Simulation summary

## GeF2 in Pnma, orthorhombic
r2SCAN, an upper bound results
polar well depth: 0.0 meV atom⁻¹
barrier height ΔE for switching the polarization from +P to −P: 0.0 meV atom⁻¹